Computed values

Task: estimate the DFT (PBE) result for Lu2Hf3O9 [P1].
Answer: volume of the conventional unit cell 172.3 Å³ and number of atoms in the cell 14